First-principles data

Compound	Symmetry	Theory	Result
rhombohedral BeHg3Te3S	R3m, No. 160	DFT-PBEsol	ΔHf -0.20 eV atom⁻¹
tetragonal silver thioarsenate	I-42m, No. 121	DFT-r2SCAN	S quadrupolar coupling constant CQ (absolute value) 33.9 MHz; highest zero-field quadrupole resonance frequency of the S nuclei 17.0 MHz